[r²SCAN+rVV10] AsGeTe₂ (Pmmm, No. 47), (001) surface, terminated by a half-occupied layer of GeTe over AsTe: directionally averaged tensile surface stress = 1.4 N/m
[LDA] LiOTl (R-3m, No. 166): G_VRH = 25.46 GPa, E_Hill = 64.28 GPa, elastic constant C11 = 97.33 GPa, elastic constant C12 = 36.31 GPa, elastic constant C13 = 22.42 GPa